When C on O's site next to F on O's site in β-Ga2O3 (C2/m) is calculated with HSE06, the binding energy E_b for C_O (q = 0) + F_O (q = +1) → (C_O–F_O) (q = +1) (energy released on pairing) is 0.12 eV and the binding energy E_b for C_O (q = -2) + F_O (q = +1) → (C_O–F_O) (q = -1) (energy released on pairing) is 1.50 eV.
We ran DD-RSH-CAM on a Te_Sb center in half-Heusler NbRuSb (F-43m) (remark: further charges may be stable) and found that its (+/0) charge transition level above the VBM is 0.82 eV and its (+/0) charge transition level below the CBM is 0.00 eV.
When Ca4Pd (I41/amd) is calculated with r2SCAN, the R(450 nm) is 56 %, the R(550 nm) is 68 %, the R(633 nm) is 75 % and the R(650 nm) is 76 %.
When K2U2VSe6 (C2/m) is calculated with r2SCAN+rVV10, the m*_h,a is 1.0 m_e, the hole effective mass along the b axis is 1.9 m_e and the m_h* (⊥ ab plane) is 45 m_e.